Simulation summary

Formula; Symmetry; Functional; Mean distance between the As site and its first-shell neighbors [Å]
monoclinic Al4As6BGa; Cm; r²SCAN; 2.387